{"formula": "ordered Ge0.3125Si0.6875", "sg": "Cm", "case": "Sn_{Ge} defect, site 2a at 0.87 0 0.06, in the growth that favours it most", "xc": "r2SCAN with HSE06 band edges", "formation energy with Fermi level in mid gap [eV]": 0.51}
{"formula": "Rb2NaSbSeS3", "sg": "Cm", "xc": "r2SCAN+rVV10", "remark": "without LO-TO splitting", "top optical phonon [cm-1]": 365}
{"formula": "In4GaSb3Te3", "sg": "Pmm2", "xc": "LAK", "remark": "doubtful: it includes the strain energy of another functional's geometry", "energy of mixing from Ga5Sb3Te3 and In5Sb3Te3 in the Pmm2 structure [meV/atom]": -1.277}
{"formula": "CaPd2Ge2", "sg": "P4/nmm", "xc": "r²SCAN", "field gradient Vzz (Ca) [×10²¹ V/m²]": 0.74, "field gradient's asymmetry (Ca)": 0.00, "quadrupole coupling size (Ca) [MHz]": 0.728, "highest NQR line (Ca) [MHz]": 0.156}